Simulation summary

According to PBEsol, rutile VO2 (ferromagnetic alignment) has a maximum local spin moment of 1.011 μ_B, a density of states within about 0.4 eV of the Fermi energy of 0.546 states/eV per atom and a spin polarization near the Fermi level of 69.58 %.
At the HSE06 level, Ni2Pt7 [P-31m, #162] (biaxially strained by +2.4% in the (11-20) plane, cell otherwise fixed) shows a total magnetic moment per atom of 0.58 μB per atom.
At the r2SCAN level, L10 ZnPt shows an elastic modulus c11 of 330 GPa, an elastic modulus c12 of 108 GPa, an elastic modulus c13 of 169 GPa, an elastic modulus c33 of 236 GPa, an elastic modulus c44 of 85.4 GPa and an elastic modulus c66 of 62.3 GPa.
At the r2SCAN level, TiCoNi2 [I4/mmm] shows a R(450 nm) of 61 %, a R(550 nm) of 57 %, a R(633 nm) of 59 % and a R(650 nm) of 59 %.
At the LDA level, Zn5S2Se2Te [R3m, #160] (+1.5% (10-10) biaxial strain) shows an elastic strain energy of 3.811 meV atom⁻¹ and a mean in-plane stress σ∥ (positive = tensile) of 1.861 GPa.
According to revTPSS, Al3FeSc4 [P4/mmm, #123] (+2.4% (001) biaxial strain) has a density of states within about 0.2 eV of the Fermi energy of 0.376 states/eV per atom.
At the r2SCAN level, Pd5Y3 [Cmcm, #63] shows a real dielectric function ε1(633 nm) of -0.55 and an imaginary part of the dielectric function at 633 nm of 16.
At the r2SCAN level, NiInTiS3 [P21/m] shows a d ln M/d ln V of 10.8 and a bulk modulus B of 30.8 GPa.
According to HSE06 with spin–orbit coupling, Sr4AsNTe [Cmcm, #63] has a thermopower of the undoped material at 600 K assuming DOS-proportional scattering of -716 μV K⁻¹ and a thermopower of the undoped material at 900 K assuming DOS-proportional scattering of -534 μV K⁻¹.
According to r2SCAN, Ca2Nb2O7 [Cmc21] has a bulk modulus B of 109 GPa.
At the r2SCAN level, PdNi4La [Cmmm, #65] shows a ΔEf of -0.33 eV/atom.
At the r2SCAN level, Sr3Ga3SbSi2O14 [P321] shows a Ga 4s electron count per atom (filled states) of 0.5, a barycentre of the filled part of the Ga 4s band referenced to the valence band edge Ev of -5.52 eV, a Ga 4p electron count per atom (filled states) of 0.8, a barycentre of the filled part of the Ga 4p band referenced to the valence band edge Ev of -3.23 eV, a Sb 5s electron count per atom (filled states) of 0.7 and a barycentre of the filled part of the Sb 5s band referenced to the valence band edge Ev of -7.31 eV.
According to PBEsol, ZrMgBaSe4 [P4/nbm, #125] (+2.4% (001) biaxial strain) (remark: without LO-TO splitting) has a top zone-centre optical mode of 333 cm-1.
According to r²SCAN+D3(BJ)-ATM, InCuZnMgS4 [I-4, #82] has an orientationally averaged effective hole mass (harmonic average) of 0.616 m0, a highest Gamma-point phonon wavenumber of the calculated cell of 360.2 cm-1 and a mixing enthalpy with respect to I-42m Mg2CuInS4 and I-42m Zn2CuInS4 of 1.260 meV atom⁻¹.
According to r²SCAN+rVV10 with HSE06 band edges, interstitial Ru in galena (PbS) [Fm-3m] (remark: further charges may be stable) has a zero-phonon line energy E_ZPL for capture of a hole by the defect with charge +1 of 0.46 eV, a structural relaxation energy after a defect of charge +1 captures a hole of 0.46 eV, an average phonon energy for hole capture in charge state +1 of 17 meV, a lower-bound Huang-Rhys factor for capture of a hole by the defect with charge +1 of 27.8 and a classical barrier height Eb for nonradiative h⁺ capture at q = +1 of 0.00 eV.
At the HSE06 level, AuYSi [P6_3/mmc, #194] (remark: without LO-TO splitting) shows a top zone-centre optical mode of 324 cm-1.
According to r2SCAN, ordered In0.625Al0.375As [P222, #16] has a cell length a of 5.936 Å, a b lattice parameter of 5.946 Å and a length of lattice vector c of 11.87 Å.
According to r2SCAN, Pd4Ca3Si2 [C2/m, #12] has a ρλ product along the least favorable axis of 80.2 ×10⁻¹⁶ Ω m².
According to r2SCAN, SrMnFeP2 [I-4m2] has a Mn 3d electron count per atom (filled states) of 5.7, an EF-referenced center of mass of the occupied Mn 3d partial DOS of -3.38 eV, a Fe 3d electron count per atom (filled states) of 6.8, an EF-referenced center of mass of the occupied Fe 3d partial DOS of -2.79 eV, a P 3p electron count per atom (filled states) of 4.3 and an EF-referenced center of mass of the occupied P 3p partial DOS of -3.88 eV.
According to PBEsol, AlSb [P6_3/mmc, #194] (-1% (0001) biaxial strain) has a cell length a of 4.029 Å, a length of lattice vector c of 6.518 Å, a theoretical density of 5.390 g/cm3, an average nearest-neighbor distance of 2.840 Å, a distance from antimony to the closest atom in its first coordination shell of 2.840 Å and a first-shell Sb bond distance (max.) of 2.840 Å. In the lab, unstrained AlSb (cubic, F-43m) shows a density of 4.26 g/cm³ (298 K).
According to r²SCAN+rVV10, C12H10N10Zn [P-1, #2] has a hull distance of 275 meV atom⁻¹, a cohesive energy per atom of 4.93 eV/atom and a theoretical density of 1.76 g/cm3.
According to mTASK, SnCdS2 [P3m1] (on the lattice of SnHgS2) has a density of states within about 0.2 eV of the Fermi energy of 0.240 states/eV per atom.
At the r2SCAN level, β-Na2S2 (at 300 kelvin) shows an ω at 50% κph accumulation (100 nm grains) of 81 cm-1 and an ω at 90% κph accumulation (100 nm grains) of 151 cm-1.
According to PBEsol, PbSn3Te2Se2 [Cmmm] has a ΔEf of -0.35 eV/atom.
According to r2SCAN, GaZn3Mg2 [Cm, #8] has a bulk elastic modulus of 66 GPa.
At the HSE06 with spin–orbit coupling level, valence-band holes in GeS2 [P4_2/nmc, #137] shows a Seebeck coefficient α for a doping density of 1e+18/cm³ at 900 K of 796 μV K⁻¹, a Seebeck coefficient α for a doping density of 1e+19/cm³ at 900 K of 598 μV K⁻¹, a Seebeck coefficient α for a doping density of 1e+20/cm³ at 900 K of 400 μV K⁻¹ and a Seebeck coefficient α for a doping density of 1e+21/cm³ at 900 K of 203 μV K⁻¹.
According to HSE06+D3(BJ), C10H10Cl4N2Pt [C2/m, #12] (pressurized to 1.5 GPa) has a calculated energy band gap of 2.09 eV.
At the r2SCAN level, K4RhO5 [I4] shows a hull distance of 10 meV atom⁻¹, a cohesive energy per atom of 3.56 eV/atom and a theoretical density of 3.26 g/cm3.
According to PBEsol, MAX-phase GaV2C (ε_[1-100] = -0.5%, uniaxial) has a density of states within about 0.2 eV of the Fermi energy of 0.560 states/eV per atom, an elastic strain energy of 0.288 meV atom⁻¹ and a uniaxial stress (tension positive) of -1.550 GPa.
At the r2SCAN level, KHCO2 [Cmcm, #63] shows an electric field gradient Vzz at K of 0.51 ×10²¹ V/m², an EFG asymmetry parameter η at the K site of 0.12, a magnitude of the K quadrupole coupling constant of 0.746 MHz, a highest zero-field quadrupole resonance frequency of the K nuclei of 0.374 MHz, an electric field gradient Vzz at H of 2.46 ×10²¹ V/m² and an EFG asymmetry parameter η at the H site of 0.01.
At the r2SCAN level, MnB2H8 [I4_1/acd, #142] shows an elastic modulus c11 of 47.8 GPa, an elastic modulus c12 of 12.0 GPa, an elastic modulus c13 of 29.6 GPa, an elastic modulus c33 of 55.9 GPa, an elastic modulus c44 of 16.9 GPa and an elastic modulus c66 of 7.9 GPa.
According to r2SCAN, Mo6VTi2 [C2/m, #12] has a magnitude of the V quadrupole coupling constant of 1.32 MHz and a highest zero-field quadrupole resonance frequency of the V nuclei of 0.266 MHz.